Simulation summary

Q: What does r²SCAN give for cubic Gd2NH3 in #224?
A: The volume of the conventional unit cell (12 atoms) is 154.8 Å³ and the volume per atom is 12.90 Å³.

Q: What does r²SCAN give for tetragonal Rb2Zn2As2Br in #139?
A: The unit cell volume (Z = 2) is 379.1 Å³.